Calculated properties

| Crystal | Space group | Method | Total spin moment [μB/formula unit] |
|---|---|---|---|
| Cs2Sc2US6 | C2/m, #12 | r2SCAN+rVV10 | 2.00 |
| Ag5Co | P4/mmm, #123 | PBEsol+SOC | 0.00 |